DFT results

OFR2 run on ScInPbCl₆ (P312, trigonal), +1% uniaxial strain along [0001] finished: energy relative to the unstrained cell = 0.462 meV/atom, uniaxial stress, positive in tension = 0.111 GPa
EAM (force field) run on PtNi (Pmmn), -2% uniaxial strain along [001] finished: energy relative to the unstrained cell = 1.859 meV/atom, uniaxial stress, positive in tension = -2.446 GPa
MACE-MPA-0 (machine-learned potential) run on ordered Ba₀.₇₅Sr₀.₂₅CuO₂ (Cm, monoclinic), +3% biaxial strain in the (010) plane, other dimensions held finished: energy relative to the unstrained cell = 16.63 meV/atom, mean in-plane stress, positive in tension = 4.913 GPa
r²SCAN+D3(BJ)+SOC run on Hf2Ge (I4/mcm), +3% uniaxial strain along [110] (remark: doubtful) finished: energy relative to the unstrained cell = 11.51 meV/atom
r2SCAN meta-GGA run on Ga₂Al₄PNAs₄ (Cm, monoclinic), +4.5% shear strain between [001] and [010] finished: energy relative to the unstrained cell = 7.229 meV/atom, shear stress = 2.577 GPa
r2SCAN meta-GGA run on Ga₇As₆Sb (R3m, rhombohedral), +1% biaxial strain in the (0001) plane finished: energy relative to the unstrained cell = 2.152 meV/atom, mean in-plane stress, positive in tension = 1.533 GPa
PET-OMat-S (machine-learned potential) run on Ni3PdPt4Pb4 (I4mm), -1.5% biaxial strain in the (100) plane finished: energy relative to the unstrained cell = 1.970 meV/atom, mean in-plane stress, positive in tension = -1.398 GPa
DFT (PBEsol) run on wurtzite cadmium(II) sulfide, +0.5% biaxial strain in the (11-20) plane finished: energy relative to the unstrained cell = 0.298 meV/atom, mean in-plane stress, positive in tension = 0.403 GPa